Simulation summary

| crystal | symmetry | system | method | remark | result |
|---|---|---|---|---|---|
| CoNa₄O₃ | No. 9 | - | r²SCAN+U | - | Néel temperature TN 5.7 K; mean-field ordering temperature 17 K; Curie–Weiss temperature -5.6 K; spin-wave bandwidth 4.4 meV; fastest spin-wave speed 1.3 km s⁻¹; minimum magnon velocity v_min 0.29 km s⁻¹ |
| ZrScSeS | No. 160 | - | r²SCAN | - | shear modulus G 57.1 GPa; Young's modulus E 147 GPa; transverse contraction ratio 0.29; calculated density 5.42 g/cc; hydrostatic bulk modulus 114 GPa; universal anisotropy 0.75 |
| fluorite-type mercury(II) fluoride | - | p-type conduction | r²SCAN+SOC | The undoped crystal's own electrons and holes change the coefficient by 10 μV/K or more up to 10¹⁸ per cm³ at 900 K, and the second set's often at heavier doping and lower temperature too. Those values hang on the gap, and on giving electrons and holes the same relaxation time. r2SCAN usually makes a gap too narrow. HSE06 gives these bands a gap of 2.48 eV | Seebeck coefficient at 600 K and a carrier concentration of 1e+18 cm⁻³ 757 uV/K; Seebeck coefficient at 600 K and a carrier concentration of 1e+19 cm⁻³ 559 uV/K; Seebeck coefficient at 600 K and a carrier concentration of 1e+20 cm⁻³ 365 uV/K; Seebeck coefficient at 600 K and a carrier concentration of 1e+21 cm⁻³ 202 uV/K |
| AuYBa₂O₆ | No. 225 | - | r²SCAN | - | V/N 14.8 Å^3/atom |
| Zn₃AgSc₂ | No. 69 | - | r²SCAN | - | ρλ product along the least favorable axis 17.6 ×10⁻¹⁶ Ω m² |
| Mn₃Ti | No. 225 | - | r²SCAN | - | calculated density 6.13 g/cc; cohesive energy 3.62 eV/atom; total DOS at the Fermi energy 0.58 per eV per atom |
| LaSi2P6 | Cmc21 | O on P's site, site 8b at 0.21 0.12 0.04 | HSE06 | - | (1-/1+) transition level above the valence band 1.15 eV; (1-/1+) transition level below the conduction band 0.31 eV |
| Zn₂MgLi₄S₅ | No. 115 | P_{S} center | r²SCAN, against HSE06's band edges | - | position of the defect's donor level below E_CBM 3.03 eV; acceptor energy level EA measured from the top of the valence band 1.34 eV; min(ET − EV, EC − ET) for the deepest defect level 1.34 eV; classical carrier capture barrier ΔEb 1.35 eV |